Computed values

crystal	space group	case	functional	remark	result
PdSO$_3$	P2$_1$/m	-	r2SCAN+rVV10	-	exfoliation energy 15.6 meV/Å²; exfoliation energy 43 meV/atom; layer ionisation energy 6.39 eV; layer electron affinity 4.74 eV
Mo-Rh-Pt compound Mo$_2$Rh$_4$Pt$_3$	C2/m	-	DFT (r2SCAN)	-	plasma frequency 4.26 eV; rms Fermi velocity 3.17 ×10⁵ m/s; resistivity times mean free path 9.72 ×10⁻¹⁶ Ω m²; lowest plasma frequency 3.37 eV; highest plasma frequency 4.94 eV; resistivity times mean free path along best axis 7.44 ×10⁻¹⁶ Ω m²
Ca-La-Pt compound Ca$_2$LaPt$_2$	P2$_1$/m	-	DFT (r2SCAN)	-	wavelength (dip in reflectance) 420 nm; reflectance (dip in reflectance) 35 %
ReCl4	Cmmm	-	r2SCAN+rVV10	doubtful: it relaxed to a cell whose proportions differ from the given one's by over 8%	net magnetic moment 0.0 μB/atom
Yb$_4$Mg$_4$Fe$_3$H$_{22}$ (ytterbium magnesium iron hydride)	P-43m	-	HSE06+SOC	-	undoped conductivity over relaxation time (900 K) 0.016 ×10¹⁸ per Ω m s
C$_{10}$H$_8$ClN$_3$O$_2$	P-1	-	r2SCAN+rVV10 shifted to the HSE06 gap	-	refractive index at long wavelengths 1.91; electronic permittivity 3.63; refractive index at 589 nm 2.14; birefringence at long wavelengths 0.784; birefringence at 589 nm 1.264; onset of direct absorption at 1 per μm 2.66 eV
Ta$_3$MoS$_8$ (tantalum molybdenum sulfide)	Cm	-	r2SCAN+rVV10	-	density 6.47 g/cm³; energy above competing phases 7 meV/atom; cohesive energy 5.79 eV/atom; states at Fermi level 0.23 per eV per atom
Sm-Cu-In compound SmCuIn	P-62m	-	DFT (r2SCAN)	-	superconducting temperature at other mu star without 4f moments (0.10) 0.00 K; superconducting temperature at other mu star without 4f moments (0.16) 0.00 K
scheelite-type NaO$_4$I	-	+0.5% equibiaxial strain in (001)	DFT-PBEsol	-	strain normal to the (001) plane -0.368 %
Ga$_2$InAsSb$_2$	Imm2	+4.5% [001] uniaxial strain	DFT (r2SCAN)	-	lattice constant a 4.262 Å; lattice constant b 4.284 Å; lattice constant c 19.23 Å; density 5.418 g/cm³; mean distance to the nearest neighbour 2.626 Å; shortest distance from In to its first shell of neighbours 2.676 Å
Mg(XeF$_2$)$_2$(AsF$_6$)$_2$	Pbam	-	r2SCAN+rVV10	-	nearest neighbours (As–F) 1.71 Å; nearest neighbours (Mg–F) 1.92 Å; nearest neighbours (Xe–F) 1.95 Å
La$_6$OsPt$_2$Cl$_3$ (lanthanum osmium platinum chloride)	C2/m	-	r2SCAN+rVV10	-	states at Fermi level with spin-orbit coupling 0.66 per eV per atom; cohesive energy with spin-orbit coupling 5.49 eV/atom